First-principles data

Calculations on beta-Sr2VO4 with hybrid DFT (HSE06) yield a maximum absolute site-projected moment within V spheres of 0.72 μB.
Calculations on Ti5VRu6 (space group Immm) with DFT (r2SCAN) yield an interband ε2 at 0.5 eV of 29, an interband ε2 at 0.75 eV of 28, an interband ε2 at 1 eV of 21, an interband ε2 at 1.25 eV of 21, an interband ε2 at 1.5 eV of 23 and an interband ε2 at 2 eV of 39.
Calculations on HfSSe (space group P3m1) (-2.4% biaxial strain in the (0001) plane, other dimensions held) with r²SCAN+D3(BJ) (remark: without LO-TO splitting) yield a highest Γ-point phonon frequency of 340 1/cm.
With SevenNet-l3i5 (machine-learned potential), we obtain for Na2Au2SnPbO4 (space group C2) (remark: doubtful: it relaxed to a cell whose proportions differ from the given one's by over 8%) a frequency of the lowest Γ-point optical mode (negative values denote imaginary frequencies) of 61.36 1/cm.
With DFT (r2SCAN), we obtain for Pt2As2O7 (space group Fd-3m) a B/G of 2.07, a longitudinal elastic wave velocity (vl) of 6.29 km s⁻¹, a shear wave velocity of 3.41 km s⁻¹, an average sound velocity of 3.81 km s⁻¹, a Debye temperature (ΘD) of 504 K and a κL,min of 1.4 W/(m K).
With hybrid DFT (HSE06), we obtain for Cs2Hg2MnCl4 (space group I4/mmm) a theoretical minimum direct energy gap of 2.47 eV and a theoretical SOC-corrected band gap of 2.23 eV.
Calculations on Hf2OsZn (space group P21/m) with DFT (r2SCAN) yield an incompressibility of 130 GPa.
With DFT (PBEsol), we obtain for MgCdO2 (space group R3m) (+3.6% biaxial strain in the (0001) plane) (remark: without LO-TO splitting) a highest Γ-point phonon frequency of 524 1/cm.